[HSE] ordered Ta₀.₇₅Nb₀.₂₅Al [Pm, No. 6]: density of states within about 0.2 eV of the Fermi level = 0.353 states/eV per atom
[mBEEF] GeSb2Se2Te2 [R-3m] (remark: doubtful: the average over energy may be far from the value at the Fermi level itself, and can even change the other way): density of states within about 0.2 eV of the Fermi level = 0.456 states/eV per atom